First-principles data

compound, space group, method, magnetic moment [μB/formula unit]
MnRh2Al3, "P4/mmm, #123", LDA, 1.45